DFT results

DFT-PBEsol gives Cd5MgSe4Te2 (P3m1) a unit-cell volume (Z = 1) of 357.0 Å³ and a volume per atom of 29.75 Å³.